First-principles data

Compound	Symmetry	Functional	Result
SnGa2Ta5	Fmmm	r2SCAN	unit cell volume 1110 Å³; number of formula units Z 8
SnZnMg5	P4/mmm	r2SCAN	volume of the conventional unit cell (Z = 1) 152.2 Å³; volume per atom 21.74 Å³